When Ti4MnIr (space group P4/mmm) is calculated with DFT-r2SCAN, the energy above hull (E_hull) is 69 meV/atom, the cohesive energy per atom is 5.23 eV per atom, the electronic density of states at the Fermi level N(EF) is 0.96 per eV per atom, the unrenormalized Sommerfeld coefficient γ0 is 13.56 mJ/(mol K²), the ρ_calc is 8.07 g/cm^3 and the ΔHf (incl. SOC) is -0.383 eV per atom.
We ran DFT-r2SCAN on SrCa2MgAu4 (space group R-3m) and found that its energy above hull (E_hull) is 69 meV/atom, its cohesive energy per atom is 3.39 eV per atom, its electronic density of states at the Fermi level N(EF) is 0.59 per eV per atom, its unrenormalized Sommerfeld coefficient γ0 is 11.20 mJ/(mol K²), its ρ_calc is 8.62 g/cm^3 and its ΔHf (incl. SOC) is -0.723 eV per atom.
We ran DFT-r2SCAN on Ca2InSbN (space group P4/mmm) and found that its energy above hull (E_hull) is 99 meV/atom, its cohesive energy per atom is 3.62 eV per atom, its electronic density of states at the Fermi level N(EF) is 0.15 per eV per atom, its unrenormalized Sommerfeld coefficient γ0 is 1.80 mJ/(mol K²), its ρ_calc is 4.95 g/cm^3 and its ΔHf (incl. SOC) is -0.841 eV per atom.
When WMn4Ru (space group F-43m) is calculated with DFT-r2SCAN, the energy above hull (E_hull) is 237 meV/atom, the cohesive energy per atom is 4.39 eV per atom, the electronic density of states at the Fermi level N(EF) is 0.80 per eV per atom, the unrenormalized Sommerfeld coefficient γ0 is 11.34 mJ/(mol K²), the ρ_calc is 11.09 g/cm^3 and the ΔHf (incl. SOC) is 0.141 eV per atom.
We ran DFT-r2SCAN on Sr6Pd3Zn (space group P21/m) and found that its energy above hull (E_hull) is 68 meV/atom, its cohesive energy per atom is 2.85 eV per atom, its electronic density of states at the Fermi level N(EF) is 0.51 per eV per atom, its unrenormalized Sommerfeld coefficient γ0 is 12.0 mJ/(mol K²) and its ρ_calc is 4.35 g/cm^3.
When scandium nickel borocarbide (ScNi2B2C) (space group I4/mmm) is calculated with DFT-r2SCAN, the energy above hull (E_hull) is 0.0 meV/atom, the cohesive energy per atom is 6.09 eV per atom, the electronic density of states at the Fermi level N(EF) is 0.54 per eV per atom, the unrenormalized Sommerfeld coefficient γ0 is 7.68 mJ/(mol K²) and the ρ_calc is 5.43 g/cm^3.
We ran DFT-r2SCAN on Ti2Pd8Sb (space group C2/m) and found that its energy above hull (E_hull) is 72 meV/atom, its cohesive energy per atom is 4.59 eV per atom, its electronic density of states at the Fermi level N(EF) is 0.55 per eV per atom, its unrenormalized Sommerfeld coefficient γ0 is 14.2 mJ/(mol K²), its ρ_calc is 10.38 g/cm^3 and its ΔHf (incl. SOC) is -0.525 eV per atom.
When LuPt2Be (space group Cmcm) is calculated with DFT-r2SCAN, the energy above hull (E_hull) is 0.0 meV/atom, the cohesive energy per atom is 5.98 eV per atom, the electronic density of states at the Fermi level N(EF) is 0.29 per eV per atom, the unrenormalized Sommerfeld coefficient γ0 is 2.76 mJ/(mol K²), the ρ_calc is 14.55 g/cm^3 and the ΔHf (incl. SOC) is -1.079 eV per atom.
We ran DFT-r2SCAN on Nb2Cr3B4 (space group P2_1/c) and found that its energy above hull (E_hull) is 0.0 meV/atom, its cohesive energy per atom is 5.92 eV per atom, its electronic density of states at the Fermi level N(EF) is 0.49 per eV per atom, its unrenormalized Sommerfeld coefficient γ0 is 10.35 mJ/(mol K²) and its ρ_calc is 7.14 g/cm^3.
When Y4Ir2Cu (space group R-3m) is calculated with DFT-r2SCAN, the energy above hull (E_hull) is 17 meV/atom, the cohesive energy per atom is 5.62 eV per atom, the electronic density of states at the Fermi level N(EF) is 0.67 per eV per atom, the unrenormalized Sommerfeld coefficient γ0 is 10.99 mJ/(mol K²), the ρ_calc is 8.42 g/cm^3 and the ΔHf (incl. SOC) is -0.668 eV per atom.
We ran DFT-r2SCAN on MgNiAl3 (space group P2_1/m) and found that its energy above hull (E_hull) is 38 meV/atom, its cohesive energy per atom is 3.72 eV per atom, its electronic density of states at the Fermi level N(EF) is 0.34 per eV per atom, its unrenormalized Sommerfeld coefficient γ0 is 4.00 mJ/(mol K²) and its ρ_calc is 3.36 g/cm^3.
We ran DFT-r2SCAN on Sc6Sb5As (space group C2/m) and found that its energy above hull (E_hull) is 16 meV/atom, its cohesive energy per atom is 4.50 eV per atom, its electronic density of states at the Fermi level N(EF) is 0.14 per eV per atom, its unrenormalized Sommerfeld coefficient γ0 is 4.1 mJ/(mol K²), its ρ_calc is 5.37 g/cm^3 and its ΔHf (incl. SOC) is -1.184 eV per atom.
When Cu2GaAl2 (space group Pmmn) is calculated with DFT-r2SCAN, the energy above hull (E_hull) is 33 meV/atom, the cohesive energy per atom is 3.72 eV per atom, the electronic density of states at the Fermi level N(EF) is 0.17 per eV per atom, the unrenormalized Sommerfeld coefficient γ0 is 2.05 mJ/(mol K²) and the ρ_calc is 5.71 g/cm^3.
We ran DFT-r2SCAN on VCoRuZn (space group F-43m) and found that its energy above hull (E_hull) is 38 meV/atom, its cohesive energy per atom is 4.50 eV per atom, its electronic density of states at the Fermi level N(EF) is 0.17 per eV per atom, its unrenormalized Sommerfeld coefficient γ0 is 1.60 mJ/(mol K²) and its ρ_calc is 9.25 g/cm^3.
We ran DFT-r2SCAN on SrRhPdSnSb (space group P4/nmm) and found that its energy above hull (E_hull) is 19 meV/atom, its cohesive energy per atom is 4.21 eV per atom, its electronic density of states at the Fermi level N(EF) is 0.65 per eV per atom, its unrenormalized Sommerfeld coefficient γ0 is 7.65 mJ/(mol K²), its ρ_calc is 7.87 g/cm^3 and its ΔHf (incl. SOC) is -0.779 eV per atom.
We ran DFT-r2SCAN on AgTi2S4 (space group C2/m) and found that its energy above hull (E_hull) is 19 meV/atom, its cohesive energy per atom is 4.71 eV per atom, its electronic density of states at the Fermi level N(EF) is 0.55 per eV per atom, its unrenormalized Sommerfeld coefficient γ0 is 9.03 mJ/(mol K²) and its ρ_calc is 4.12 g/cm^3.